Computed values

Crystal  Symmetry  System  Theory  Remark  Result
lime (calcium oxide)  -  O(1s) photoemission peak, reference: IrO2, in space group 136  r²SCAN  -  binding energy from the valence band top 527.50 eV; binding energy shift -2.50 eV; initial state part of the shift -4.26 eV; screening part of the shift 1.75 eV
AgBiSnS4  Imma, no. 74  -  r²SCAN+rVV10  -  bulk over shear modulus 3.63; longitudinal sound speed 3.97 km/s; transverse sound speed 1.78 km/s; mean sound speed 2.01 km/s; Debye temperature 207 K; minimum lattice thermal conductivity 0.50 W/(m K)
tungsten tetraboride (WB4)  Immm, no. 71  -  HSE  doubtful: it includes the strain energy of another functional's geometry  formation energy -0.1 eV/atom
hexagonal Mg (0001) grown on L12 Ni3Si (111)  -  -  r²SCAN+rVV10  -  work of separation 2.68 J/m²; shortest distance across 2.44 Å; contact potential -1.29 eV
SrMgVF6  P-31c, no. 163  at 300 K  r²SCAN+U  -  lattice thermal conductivity within one 100 nm grain (a) 3.2 W/(m K); lattice thermal conductivity within one 100 nm grain (b) 3.2 W/(m K); lattice thermal conductivity within one 100 nm grain (c) 2.8 W/(m K)
Cs2K4CdP2Te  R-3m, no. 166  -  r²SCAN  -  net magnetic moment 0.0 μB/atom
Mg4FeO5  C2/m, no. 12  -  r²SCAN+U  -  largest atomic moment 3.41 μB; magnetisation 0.00 T; lead of parallel spins over the best other order -3 meV per magnetic atom
Y2Zn3  Cmcm, no. 63  -  r²SCAN  -  density 5.80 g/cm³; energy above competing phases 25 meV/atom; cohesive energy 2.93 eV/atom; states at Fermi level 0.68 per eV per atom
CsLaSiS4  P21/m  -  r²SCAN+rVV10  -  mean Bader charge (Cs) 0.84 e; mean Bader charge (La) 1.96 e; mean Bader charge (Si) 2.70 e; mean Bader charge (S) -1.37 e
Ag5Zn4Ga2  C2/m  -  r²SCAN  -  unscreened plasma energy of free electrons 6.97 eV; least unscreened plasma energy over polarisations 6.39 eV; lowest plasmon 10.16 eV; plasmonic quality −ε1/ε2 at 633 nm 1.2; sunlight absorbed by an opaque piece 20 %; daylight through a 10 nm film 19 %
In2GaAlSb3As  P1, no. 1  +2% biaxial strain in the (001) plane, other dimensions held  mTASK  -  calculated band gap 0.7 eV
PtNi2Si4  R-3m, no. 166  -  HSEsol  -  density of states within about 0.2 eV of the Fermi level 0.207 states/eV per atom; shear modulus (Hill average) 74.84 GPa; Young's modulus (Hill average) 199.1 GPa; elastic constant C11 277.9 GPa; elastic constant C12 193.6 GPa; elastic constant C13 98.15 GPa
Pm-3m YPd3(100) on I4mm Pb2ZrTiO6(110) [perovskite (100)]  -  -  r²SCAN+rVV10 with HSE06 band edges  this method failed a lab check: a barrier's change between two metals on one substrate  hole barrier 3.17 eV
Y5PtSb2  Pnma, no. 62  -  r²SCAN+rVV10  -  net spin moment (with spin-orbit coupling) 1.13 μB per formula unit
Ge2Sb2Te3  R-3m, no. 166  -  r²SCAN+rVV10  -  formation energy 0.0 eV/atom
Sc2MgCu3  P-3m1  -  r²SCAN  -  reflectance (450 nm) 36 %; reflectance (550 nm) 44 %; reflectance (633 nm) 59 %; reflectance (650 nm) 60 %
NbWMo2Se8  Imm2, no. 44  -  TM  -  calculated band gap 0.0 eV
C10H17Br2N3  P21, no. 4  -  r²SCAN+rVV10  -  shear modulus 6.3 GPa; Young's modulus 16.1 GPa; Poisson ratio 0.29; density 1.78 g/cm³; hydrostatic bulk modulus 12.3 GPa; universal anisotropy index 0.70
Ni5IrSe12  C2/m, no. 12  -  r²SCAN+rVV10  -  plasma frequency 1.94 eV; rms Fermi velocity 3.89 ×10⁵ m/s; resistivity times mean free path 55.5 ×10⁻¹⁶ Ω m²; lowest plasma frequency 1.68 eV; highest plasma frequency 2.07 eV; resistivity times mean free path along best axis 50.5 ×10⁻¹⁶ Ω m²
Cs2SeCl2Br4  I4/mmm, no. 139  -  HSE  -  calculated smallest direct gap 3.158 eV; hole mass (harmonic mean over directions) 1.718 m_e
GdMgIn  P-62m, no. 189  -  r²SCAN  -  elastic constant (C11) 99.9 GPa; elastic constant (C12) 26.9 GPa; elastic constant (C13) 37.7 GPa; elastic constant (C33) 101 GPa; elastic constant (C44) 55.2 GPa
Ba3Mg4In4  Immm, no. 71  -  r²SCAN  -  net magnetic moment 0.0 μB/atom
Zn3Sb4O6F6  I-43m, no. 217  -  r²SCAN  -  mean electronic permittivity 3.47
barium sulfate (BaSO4)  Pnma, no. 62  (001)-oriented surface, terminated by O over O and Ba, from the bulk band edges  HSE  -  surface electron affinity 0.0 eV